CrNbSe5 (P21/m, monoclinic) by r²SCAN+rVV10 => field gradient Vzz (Cr) 1.82 ×10²¹ V/m², field gradient's asymmetry (Cr) 0.02, quadrupole coupling size (Cr) 6.59 MHz, highest NQR line (Cr) 3.29 MHz, field gradient Vzz (Nb) 2.50 ×10²¹ V/m², field gradient's asymmetry (Nb) 0.10